First-principles data

Formula	Symmetry	Theory	Total magnetization [μB per formula unit]
MoPb12S2	P-3m1	r2SCAN+rVV10	0.00
BBe6N4O4P	Pmn21	r2SCAN+rVV10	0.00